Within HSE06, ZnN<sub>6</sub> (zinc nitride) (No. 5) (under biaxial strain of +2.4% in the (010) plane) is found to have a lattice parameter a of 11.44 Å, a cell length b of 5.636 Å, a lattice constant c of 7.407 Å, a crystal density of 2.314 g/cm³, a mean NN distance of 1.281 Å and a minimum first-shell distance around N of 1.134 Å.

MgCd<sub>5</sub>Se<sub>6</sub> (magnesium cadmium selenide) (No. 156) was studied in PBEsol (remark: without LO-TO splitting), where its maximum zone-center phonon frequency (no LO-TO splitting) equals 292 1/cm.